Computed values

PBEsol+DMFT gives Gd2CoAl4Ge2 in I4/mmm a Sommerfeld constant of 5.130 mJ/(mol K²).
PBEsol+DMFT gives TaNb2WS2O6 in Cm a Sommerfeld constant of 13.08 mJ/(mol K²).
PBEsol+DMFT predicts that Ti6Cd2C in Fm-3m (cell parameters taken from Ti6Al2C) has a Sommerfeld constant of 46.791 mJ/(mol K²).
PBEsol+DMFT predicts that Sn2WMoSe8 in P3m1 (cell parameters taken from Sn2WMoS8) has a Sommerfeld constant of 7.10 mJ/(mol K²).
PBEsol+DMFT gives BaSrPd4Sn4 in P-1 a Sommerfeld constant of 10.68 mJ/(mol K²).
PBEsol+DMFT predicts that MoPt2-type VPt2 has a Sommerfeld constant of 6.204 mJ/(mol K²).
PBEsol+DMFT predicts that Sr2CaNi9 in R3m has a Sommerfeld constant of 86.21 mJ/(mol K²).
PBEsol+DMFT gives BaRhGeSi2 in I4mm a Sommerfeld constant of 4.880 mJ/(mol K²).
PBEsol+DMFT gives CoGe2 in Cmce a Sommerfeld constant of 3.297 mJ/(mol K²).
PBEsol+DMFT predicts that Ba2CaRuO6 in Fm-3m (remark: not the ground state) has a Sommerfeld constant of 53.54 mJ/(mol K²).
PBEsol+DMFT gives Ti2TaAl3 in Cmmm (-1.2% uniaxial deformation along [100]) a Sommerfeld constant of 10.380 mJ/(mol K²).
PBEsol+DMFT predicts that YNi2Sb in P63/mmc has a Sommerfeld constant of 11.956 mJ/(mol K²).
PBEsol+DMFT gives Ba2RuSnO6 in P4/mmm a Sommerfeld constant of 25.35 mJ/(mol K²).
PBEsol+DMFT gives Hf3Pd2In3 in P-62m a Sommerfeld constant of 13.328 mJ/(mol K²).
PBEsol+DMFT predicts that Heusler MgNi2In in Fm-3m has a Sommerfeld constant of 6.616 mJ/(mol K²).
PBEsol+DMFT predicts that MoAlSi in Fdd2 (on the lattice of TaAlSi) has a Sommerfeld constant of 5.373 mJ/(mol K²).